Simulation summary

Q: What does SG4 give for SrCaNBr (space group P-3m1)?
A: The unit cell volume is 175.1 Å³ and the number of atoms in the cell is 8.

Q: What does r2SCAN give for Y4TlIn3 (space group P4/mmm, tetragonal)?
A: The cell volume V (Z = 1) is 213.1 Å³.

Task: estimate the EAM (force field) result for MoCu3 (space group Pmmn) (remark: doubtful: it relaxed to a cell whose proportions differ from the given one's by over 8%).
Answer: volume of the conventional unit cell 108.3 Å³, number of formula units Z 2 and volume per atom 13.54 Å³

Q: What does PBEsol give for Au2HgSiTe4 (space group I-42m)?
A: The cell volume (16 atoms) is 483.8 Å³.

Task: estimate the HSE06 result for Ag2In2Se3S (space group C2, monoclinic).
Answer: volume of the conventional unit cell 437.1 Å³ and number of formula units Z 2

Q: What does r2SCAN give for BaTa(PO4)2 (space group C2/m, monoclinic)?
A: The cell volume V is 351.1 Å³ and the number of atoms in the cell is 24.

Q: What does r2SCAN give for AgBi2F8 (space group C2/m, monoclinic)?
A: The volume of the conventional unit cell is 295.8 Å³, the number of atoms in the cell is 22 and the volume per atom is 13.45 Å³.

Q: What does PET-OMat-S+D3(BJ) (machine-learned potential) give for C4Cl3CoO4Sn (space group R3, rhombohedral)?
A: The volume of the unit cell (hexagonal axes) is 788.9 Å³ and the number of atoms in the cell is 39.

Q: What does optB86b-vdW give for In5P8S5 (space group C2, monoclinic)?
A: The unit cell volume is 1761 Å³ and the number of atoms in the cell is 72.

Q: What does PET-MAD-S 1.6 (machine-learned potential) give for InAlPBi (space group Pmm2, orthorhombic)?
A: The unit cell volume (Z = 1) is 114.0 Å³.

Q: What does r2SCAN give for Sc6AsO12 (space group R-3, rhombohedral)?
A: The conventional cell volume (hexagonal axes, Z = 3) is 620.7 Å³.

Q: What does r2SCAN give for Ca2ZnO3 (space group C2/c)?
A: The cell volume (Z = 8) is 638.9 Å³.

Task: estimate the r2SCAN+rVV10 result for Rb3CuPb4 (space group Pmmn).
Answer: unit-cell volume (16 atoms) 622.4 Å³ and volume per atom 38.90 Å³

Task: estimate the r2SCAN+rVV10 result for CuIn2Al2F15 (space group P-1, triclinic).
Answer: cell volume V 466.0 Å³ and number of formula units Z 2

Q: What does r2SCAN give for Co3NiFe4 (space group Im-3m, cubic)?
A: The unit cell volume is 182.9 Å³ and the number of atoms in the cell is 16.

Task: estimate the PBEsol result for Ti2V3Rh (space group R-3m, rhombohedral).
Answer: cell volume (hexagonal axes) 260.1 Å³ and number of formula units Z 3

Task: estimate the r2SCAN+rVV10 result for Y2PI2 (space group P-3m1).
Answer: unit-cell volume 152.6 Å³ and number of atoms in the cell 5

Task: estimate the optB88-vdW result for AuSn2 (space group R-3m, rhombohedral).
Answer: volume of the unit cell (hexagonal axes) 244.8 Å³, number of formula units Z 3 and volume per atom 27.20 Å³

Task: estimate the PBEsol result for UBi2O6 (space group P-3m1, trigonal).
Answer: unit cell volume (Z = 1) 123.7 Å³

Task: estimate the PBE result for ordered AlP0.5As0.5 (space group R3m, rhombohedral).
Answer: unit cell volume (hexagonal axes) 266.5 Å³, number of atoms in the cell 12 and volume per atom 22.21 Å³

Q: What does HSE06 give for In4LiI5 (space group R-3m, rhombohedral)?
A: The volume of the conventional unit cell (hexagonal axes) is 1200 Å³ and the number of atoms in the cell is 30.

Task: estimate the LDA result for HgZn5Te6 (space group Pm, monoclinic).
Answer: unit cell volume 347.8 Å³ and number of formula units Z 1

Task: estimate the PET-OMat-S+D3(BJ) (machine-learned potential) result for A-type yttrium oxide.
Answer: unit cell volume 67.29 Å³ and number of formula units Z 1

Q: What does r2SCAN+rVV10 give for LiN3O4·2H2O (space group C2/c)?
A: The unit cell volume (Z = 4) is 515.8 Å³.

Q: What does B3LYP give for Cd3Hg3S2Se4 (space group P3m1)?
A: The cell volume (12 atoms) is 356.0 Å³.

Task: estimate the optB86b-vdW result for BaMgPbSb (space group P-3m1, trigonal).
Answer: volume of the conventional unit cell (Z = 2) 271.8 Å³ and volume per atom 33.98 Å³

Task: estimate the LDA result for In2Si3O9 (space group P6_3/mcm, hexagonal).
Answer: volume of the conventional unit cell 338.9 Å³ and number of formula units Z 2

Q: What does PBEsol give for RbBiSeTe (space group R3m, rhombohedral)?
A: The unit cell volume (hexagonal axes, Z = 3) is 412.8 Å³.

Q: What does HSE06 give for rhombohedral aluminum carbide?
A: The unit cell volume (hexagonal axes) is 239.8 Å³ and the number of atoms in the cell is 21.

Q: What does r2SCAN+D3(BJ) give for LuAlBr5Cl (space group P1, triclinic)?
A: The cell volume is 234.3 Å³ and the number of formula units Z is 1.

Task: estimate the PBEsol result for AgAl3 (space group Cmcm, orthorhombic).
Answer: cell volume V 261.5 Å³, number of atoms in the cell 16 and volume per atom 16.34 Å³

Q: What does PBE give for Na3AlP2 (space group Ibam, orthorhombic)?
A: The cell volume (24 atoms) is 548.2 Å³.